Computed values

Within GGA-PBEsol, BaCa2IrLa (space group P4/mmm, No. 123) (remark: without LO-TO splitting) is found to have a top zone-centre optical mode of 204 cm^-1.
ordered Hf1.5Zr1.5N (space group R32, No. 155) (at 6 GPa) was studied in r²SCAN, where its relative volume change equals -3.639 %.
ordered SrIn1.5Al0.5 (space group Cm, No. 8) was studied in r²SCAN, where its Re(ε) at 633 nm equals 7.0 and its imaginary dielectric function ε_2(633 nm) equals 31.
Within r²SCAN+rVV10, C20H28N8Na2NiO6 (space group P-1, No. 2) is found to have a m_e* (16° from [1−10]) of 29 m0 and an electron m* at 27° relative to the a axis of 42 m0.
A (3 1 -1)-oriented surface of InO6Sr2Ta (space group C2/m, No. 12) (O termination above O and O, from the bulk band edges) was studied in r²SCAN, where its surface electron affinity equals 2.10 eV.
Ca2SeS (space group R-3m) was studied in r²SCAN, where its α_e equals 1.48, its stabilisation energy of the electron polaron equals 57 meV, its e⁻ polaron eff. mass equals 0.56 m0, its α_h equals 1.77, its hole polaron stabilization energy equals 69 meV and its polaron mass for holes equals 0.99 m0.
lead-tin yellow type I (O4Pb2Sn) (space group P42/mbc, No. 135) (at 300 K) was studied in r²SCAN, where its phonon thermal conductivity along the a axis equals 2.6 W m⁻¹ K⁻¹, its phonon thermal conductivity along b equals 2.6 W m⁻¹ K⁻¹ and its LTC along the c-axis equals 4.7 W m⁻¹ K⁻¹.
Within isotropic Eliashberg theory in r²SCAN, SrNdSi4 (space group I-4m2) is found to have a superconducting T_c within the isotropic approximation to Eliashberg theory of 2.1 K.
ordered TiGe1.5Si0.5 (space group Pmma, No. 51) was studied in r²SCAN, where its phonon cutoff energy equals 42 meV.
Within r²SCAN+rVV10, ordered Cs0.4Na0.6Cl (space group Immm, No. 71) is found to have an electron effective mass along [100] of 0.51 m0, an effective mass of electrons along the crystallographic b axis of 0.54 m0 and a c-axis electron effective mass of 0.79 m0.
Within r²SCAN+U, CsTlCu2O2 (space group P-4) is found to have a bulk modulus K of 17 GPa.
AlIr2TiY (space group I-4m2, No. 119) was studied in r²SCAN, where its PDOS(E_F) of yttrium 4d orbitals per eV per atom of Y equals 0.71, its PDOS(E_F) of titanium 3d orbitals per eV per atom of Ti equals 0.96, its PDOS(E_F) of iridium 5d orbitals per eV per atom of Ir equals 0.33 and its PDOS(E_F) of aluminum 3p orbitals per eV per atom of Al equals 0.64.
P63/mmc C(0001) deposited on F-43m CdSe(110) was studied in r²SCAN+rVV10 with HSE06 band edges (remark: this method failed a lab check: a barrier's change between two metals on one substrate), where its n-type Schottky barrier equals -0.06 eV and its p-type Schottky barrier equals 1.45 eV.
CaNbO3 (space group Pnma, No. 62) was studied in r²SCAN, where its density equals 4.92 g/cm³, its energy relative to competing phases equals 62 meV/atom, its cohesive energy per atom equals 6.47 eV per atom and its DOS at E_F equals 0.33 per eV per atom.
Cu3P8S6Cl3 (space group Pnma) was studied in r²SCAN, where its formation energy relative to the convex hull equals 0.0 meV/atom, its cohesive energy per atom equals 3.40 eV per atom and its density equals 2.59 g/cm³.
A Mg-on-In substitution (Mg_In) in double perovskite Ba2InNbO6 (in the growth that favours it most) was studied in r²SCAN with HSE06 band edges, where its formation energy at the VBM for charge state +2 equals -0.47 eV.